Computed values

Task: estimate the rVV10 result for ZrTiSe4 (space group P2/m) (-2% uniaxial strain along [010]).
Answer: distance from Se to its farthest first-shell neighbor 2.707 angstrom and average transverse strain 0.487 %

Task: estimate the r²SCAN+rVV10 result for Nb2SnReSe8 (space group Cm) (+1.5% uniaxial strain along [010]).
Answer: distance from Se to its farthest first-shell neighbor 2.734 angstrom and average transverse strain -0.489 %